First-principles data

With r2SCAN, we obtain for Zn2Pb5S5Se2 in Cm a conventional cell volume (28 atoms) of 756.8 Å³ and a volume per atom of 27.03 Å³.